Simulation summary

r2SCAN predicts that Y(SeH)Se in #31 has a net moment of 0.00 μB/formula unit.
r2SCAN predicts that Mg2Pd5Hg2Zn in #123 has a net moment of 0.00 μB/formula unit.
HSE06 gives La2FeGaC in #123 (remark: another spin order may be lower) a net moment of 2.46 μB/formula unit.
PBEsol predicts that SrHgSbH in #164 has a net moment of 0.00 μB/formula unit.
PBEsol gives half-Heusler LaPtBi in F-43m a net moment of 0.00 μB/formula unit.
PBE gives CaGdPd in #189 a net moment of 7.63 μB/formula unit.
rSCAN gives Hf4TiCrN6 in #65 (remark: another spin order may be lower) a net moment of 3.34 μB/formula unit.
r2SCAN gives BaYZn3GaO7 in #186 a net moment of 0.00 μB/formula unit.